Compound  Space group  Functional  Shear modulus [GPa]  Young's modulus [GPa]
Nb4GaSnC2  P-6m2, no. 187  r2SCAN  95  243